DFT results

Crystal	Space group	Method	Result	lab value
BaC6	R-3m	PBEsol, quasi-harmonic to first order	direction-averaged linear CTE at 300 K from PBEsol 4.7 10⁻⁶/K; PBEsol mean coefficient of linear thermal expansion (CLTE) between 300 and 1000 K 6.0 10⁻⁶/K; mode-averaged Grüneisen parameter at 300 K calculated with the PBEsol functional 0.92	-
Ag4Cd2Sr	I4/mmm	PBEsol, quasi-harmonic to first order	direction-averaged linear CTE at 300 K from PBEsol 21.0 10⁻⁶/K; mode-averaged Grüneisen parameter at 300 K calculated with the PBEsol functional 2.26; PBEsol temperature derivative of pressure at constant volume at 300 K 4.48 MPa/K	-
zirconium monoarsenide	Fm-3m	PBEsol, quasi-harmonic to first order	direction-averaged linear CTE at 300 K from PBEsol 10.3 10⁻⁶/K; PBEsol mean coefficient of linear thermal expansion (CLTE) between 300 and 1000 K 10.8 10⁻⁶/K; mode-averaged Grüneisen parameter at 300 K calculated with the PBEsol functional 1.95	-
CaYO2(NO2)	Cmm2	PBEsol, quasi-harmonic to first order	direction-averaged linear CTE at 300 K from PBEsol 15.3 10⁻⁶/K; PBEsol mean coefficient of linear thermal expansion (CLTE) between 300 and 1000 K 16.7 10⁻⁶/K; mode-averaged Grüneisen parameter at 300 K calculated with the PBEsol functional 1.30; PBEsol temperature derivative of pressure at constant volume at 300 K 2.80 MPa/K	-
B10N2Zr7	R-3m	PBEsol, quasi-harmonic to first order	direction-averaged linear CTE at 300 K from PBEsol 5.1 10⁻⁶/K; PBEsol mean coefficient of linear thermal expansion (CLTE) between 300 and 1000 K 6.7 10⁻⁶/K; mode-averaged Grüneisen parameter at 300 K calculated with the PBEsol functional 1.44; PBEsol temperature derivative of pressure at constant volume at 300 K 3.77 MPa/K	-
GeLaRhSi	Cmcm	PBEsol, quasi-harmonic to first order	direction-averaged linear CTE at 300 K from PBEsol 9.1 10⁻⁶/K; PBEsol mean coefficient of linear thermal expansion (CLTE) between 300 and 1000 K 9.7 10⁻⁶/K; mode-averaged Grüneisen parameter at 300 K calculated with the PBEsol functional 1.57	-
PbYb2	P6_3/mmc	PBEsol, quasi-harmonic to first order	direction-averaged linear CTE at 300 K from PBEsol 19.9 10⁻⁶/K; mode-averaged Grüneisen parameter at 300 K calculated with the PBEsol functional 1.61; PBEsol temperature derivative of pressure at constant volume at 300 K 2.41 MPa/K	-
I5La3Li2	P-3m1	PBEsol, quasi-harmonic to first order	direction-averaged linear CTE at 300 K from PBEsol 23.6 10⁻⁶/K; mode-averaged Grüneisen parameter at 300 K calculated with the PBEsol functional 1.89	-
SmTm	Fd-3m	PBEsol, quasi-harmonic to first order	direction-averaged linear CTE at 300 K from PBEsol 10.7 10⁻⁶/K; PBEsol mean coefficient of linear thermal expansion (CLTE) between 300 and 1000 K 11.3 10⁻⁶/K; mode-averaged Grüneisen parameter at 300 K calculated with the PBEsol functional 0.96	-
B2Co2Lu	I4/mmm	PBEsol, quasi-harmonic to first order	direction-averaged linear CTE at 300 K from PBEsol 5.5 10⁻⁶/K; PBEsol mean coefficient of linear thermal expansion (CLTE) between 300 and 1000 K 6.0 10⁻⁶/K; mode-averaged Grüneisen parameter at 300 K calculated with the PBEsol functional 0.76; PBEsol temperature derivative of pressure at constant volume at 300 K 2.32 MPa/K	-
Al2BC	R-3m	PBEsol, quasi-harmonic to first order	direction-averaged linear CTE at 300 K from PBEsol 12.9 10⁻⁶/K; PBEsol mean coefficient of linear thermal expansion (CLTE) between 300 and 1000 K 15.1 10⁻⁶/K; mode-averaged Grüneisen parameter at 300 K calculated with the PBEsol functional 2.19	-
Mo4Ni3Al5B4	Pmmm	PBEsol, quasi-harmonic to first order	direction-averaged linear CTE at 300 K from PBEsol 8.6 10⁻⁶/K; PBEsol mean coefficient of linear thermal expansion (CLTE) between 300 and 1000 K 9.8 10⁻⁶/K; mode-averaged Grüneisen parameter at 300 K calculated with the PBEsol functional 1.79; PBEsol temperature derivative of pressure at constant volume at 300 K 5.30 MPa/K	-
La4Si3	I-43d	PBEsol, quasi-harmonic to first order	direction-averaged linear CTE at 300 K from PBEsol 9.6 10⁻⁶/K; PBEsol mean coefficient of linear thermal expansion (CLTE) between 300 and 1000 K 9.6 10⁻⁶/K; mode-averaged Grüneisen parameter at 300 K calculated with the PBEsol functional 1.05; PBEsol temperature derivative of pressure at constant volume at 300 K 1.54 MPa/K	-
AlScSi	Cmcm	PBEsol, quasi-harmonic to first order	direction-averaged linear CTE at 300 K from PBEsol 11.2 10⁻⁶/K; PBEsol mean coefficient of linear thermal expansion (CLTE) between 300 and 1000 K 12.3 10⁻⁶/K; mode-averaged Grüneisen parameter at 300 K calculated with the PBEsol functional 1.55	-
ordered Hf0.4Zr0.6Si	Cmcm	PBEsol, quasi-harmonic to first order	direction-averaged linear CTE at 300 K from PBEsol 7.4 10⁻⁶/K; PBEsol mean coefficient of linear thermal expansion (CLTE) between 300 and 1000 K 8.1 10⁻⁶/K; mode-averaged Grüneisen parameter at 300 K calculated with the PBEsol functional 1.57; PBEsol temperature derivative of pressure at constant volume at 300 K 3.37 MPa/K	-
BiCdTl3	I4mm	PBEsol, quasi-harmonic to first order	direction-averaged linear CTE at 300 K from PBEsol 28.5 10⁻⁶/K; mode-averaged Grüneisen parameter at 300 K calculated with the PBEsol functional 2.13; PBEsol temperature derivative of pressure at constant volume at 300 K 3.15 MPa/K	-
NaPd2In	I4/mmm	PBEsol, quasi-harmonic to first order	direction-averaged linear CTE at 300 K from PBEsol 17.8 10⁻⁶/K; PBEsol mean coefficient of linear thermal expansion (CLTE) between 300 and 1000 K 18.4 10⁻⁶/K; mode-averaged Grüneisen parameter at 300 K calculated with the PBEsol functional 2.19; PBEsol temperature derivative of pressure at constant volume at 300 K 5.19 MPa/K	-
Ca5Rh6Sb6	Im-3m	PBEsol, quasi-harmonic to first order	direction-averaged linear CTE at 300 K from PBEsol 11.1 10⁻⁶/K; PBEsol mean coefficient of linear thermal expansion (CLTE) between 300 and 1000 K 11.5 10⁻⁶/K; mode-averaged Grüneisen parameter at 300 K calculated with the PBEsol functional 1.55; PBEsol temperature derivative of pressure at constant volume at 300 K 2.93 MPa/K	-
BrPr	P6_3/mmc	PBEsol, quasi-harmonic to first order	direction-averaged linear CTE at 300 K from PBEsol 22.7 10⁻⁶/K; mode-averaged Grüneisen parameter at 300 K calculated with the PBEsol functional 2.16	-
H3LuY	Fd-3m	PBEsol, quasi-harmonic to first order	direction-averaged linear CTE at 300 K from PBEsol 7.2 10⁻⁶/K; PBEsol mean coefficient of linear thermal expansion (CLTE) between 300 and 1000 K 11.9 10⁻⁶/K; mode-averaged Grüneisen parameter at 300 K calculated with the PBEsol functional 0.97	-
Al2Si2Y	P-3m1	PBEsol, quasi-harmonic to first order	direction-averaged linear CTE at 300 K from PBEsol 10.1 10⁻⁶/K; PBEsol mean coefficient of linear thermal expansion (CLTE) between 300 and 1000 K 11.0 10⁻⁶/K; mode-averaged Grüneisen parameter at 300 K calculated with the PBEsol functional 1.31; PBEsol temperature derivative of pressure at constant volume at 300 K 2.45 MPa/K	-
CLu2Sn	P6_3/mmc	PBEsol, quasi-harmonic to first order	direction-averaged linear CTE at 300 K from PBEsol 10.4 10⁻⁶/K; PBEsol mean coefficient of linear thermal expansion (CLTE) between 300 and 1000 K 10.9 10⁻⁶/K; mode-averaged Grüneisen parameter at 300 K calculated with the PBEsol functional 1.49; PBEsol temperature derivative of pressure at constant volume at 300 K 2.82 MPa/K	-
SLAO	I4mm	PBEsol, quasi-harmonic to first order	direction-averaged linear CTE at 300 K from PBEsol 10.8 10⁻⁶/K; PBEsol mean coefficient of linear thermal expansion (CLTE) between 300 and 1000 K 12.2 10⁻⁶/K; mode-averaged Grüneisen parameter at 300 K calculated with the PBEsol functional 1.90	SrLaAlO4 (tetragonal, I4/mmm): linear thermal expansion coefficient 10.05 10⁻⁶/K